First-principles data

| formula | space group | method | remark | magnetic moment [μB per formula unit] |
|---|---|---|---|---|
| I1 O3 Tl1 | Pnma, No. 62 | r2SCAN+rVV10 | - | 0.00 |
| TiMoNbO6 | P-31c | GGA-PBEsol | not the ground state | 2.55 |
| Mn1 Pd6 Sb1 | P4/mmm, No. 123 | TASK | other calculations of this phase find no net moment | 5.01 |
| S2 V1 | R-3m, No. 166 | r2SCAN+rVV10 | - | 1.0 |